First-principles data

Crystal  Symmetry  Method  Result
orthorhombic La₂CuAg  Pmn2₁  DFT (r2SCAN)  average QTAIM atomic volume of La 26.7 Å3; average QTAIM atomic volume of Cu 25.1 Å3; average QTAIM atomic volume of Ag 28.8 Å3
monoclinic Sn₅TeSe₄  C2/m  r2SCAN+rVV10  average QTAIM atomic volume of Sn 24.0 Å3; average QTAIM atomic volume of Te 36.1 Å3; average QTAIM atomic volume of Se 30.3 Å3
monoclinic C₈H₆CdClN₃O₃S  P2₁  r2SCAN+rVV10  average QTAIM atomic volume of Cd 15.0 Å3; average QTAIM atomic volume of C 10.6 Å3; average QTAIM atomic volume of O 16.8 Å3; average QTAIM atomic volume of N 12.6 Å3; average QTAIM atomic volume of H 5.5 Å3; average QTAIM atomic volume of S 5.1 Å3
tetragonal Sc₆Zr₂Ti  P4₂/mnm  DFT (r2SCAN)  average QTAIM atomic volume of Sc 17.1 Å3; average QTAIM atomic volume of Zr 42.2 Å3; average QTAIM atomic volume of Ti 25.7 Å3
ZrTiCr4  P-3m1  DFT (r2SCAN)  average QTAIM atomic volume of Zr 14.4 Å3; average QTAIM atomic volume of Ti 10.9 Å3; average QTAIM atomic volume of Cr 15.3 Å3
YMgAuGa  F-43m  DFT (r2SCAN)  average QTAIM atomic volume of Y 15.3 Å3; average QTAIM atomic volume of Mg 6.5 Å3; average QTAIM atomic volume of Au 32.3 Å3; average QTAIM atomic volume of Ga 27.2 Å3
rhombohedral Fe₅Co₃  R-3m  DFT (r2SCAN)  average QTAIM atomic volume of Fe 11.1 Å3; average QTAIM atomic volume of Co 11.9 Å3
trigonal Mn₃SeI₇  P3m1  r2SCAN+U+rVV10  average QTAIM atomic volume of Mn 12.6 Å3; average QTAIM atomic volume of Se 31.9 Å3; average QTAIM atomic volume of I 40.4 Å3